orthorhombic Mn3FeHg2Al2 (Fmmm, orthorhombic) by DFT-HSE06 → N(E) within ~0.2 eV of E_F 0.291 states/eV per atom, degree of spin polarisation around E_F -11.43 %, maximum local spin moment 4.285 μ_B